Computed values

Y2MgSe4 (Fd-3m), electrons; HSE06+SOC; maximum power factor per unit relaxation time (PF/τ) at 300 K 2.4 ×10¹⁰ W/(m K² s); maximum power factor per unit relaxation time (PF/τ) at 600 K 6.5 ×10¹⁰ W/(m K² s); maximum power factor per unit relaxation time (PF/τ) at 900 K 15 ×10¹⁰ W/(m K² s)
ordered In0.75Al0.25As (I-42m); HSE; frequency of the lowest Γ-point optical mode (negative values denote imaginary frequencies) 62.41 1/cm
non-crystalline Ta2O5, boron interstitial defect (B_i), mean over sites; HSE (remark: this method failed its lab check; a learned potential made the glass); trap level E_t − E_v (3+/2+) 4.21 eV; trap depth E_c − E_t (3+/2+) 0.67 eV; trap level E_t − E_v (2+/1+) 4.08 eV; trap depth E_c − E_t (2+/1+) 0.80 eV; trap level E_t − E_v (3+/1+) 4.15 eV; trap depth E_c − E_t (3+/1+) 0.74 eV
Mo5Ta3 (Immm), (001) face, TaMo-terminated, with TaMo and Mo beneath; r²SCAN; work function 4.70 eV